Computed values

r2SCAN run on tetragonal C1 Hf1 Nb1 P1 in P4/mmm, no. 123 finished: calculated E_gap = 0.00 eV
r2SCAN run on rhombohedral Al5 Ce1 Lu2 Sc2 in R-3m, no. 166 finished: crystal density = 5.56 g cm⁻³, E_coh = 4.26 eV/atom, density of states at the Fermi energy = 0.39 per eV per atom
r²SCAN+D4 run on triclinic H4 N1 P1 in P-1, no. 2 finished: crystal density = 1.27 g cm⁻³, decomposition energy (negative if stable) = 108 meV/atom
CHGNet 0.3.0 (machine-learned potential) run on RuIr in P4/mmm finished: V/N = 14.2 Å³/atom